DFT results

We ran r2SCAN meta-GGA on cubic lead hafnate and found that its conventional cell volume is 70.55 Å³ and its number of atoms in the cell is 5. When ScGaAl2N4 (P-42m) is calculated with DFT (PBEsol), the volume of the conventional unit cell is 92.84 Å³ and the number of atoms in the cell is 8.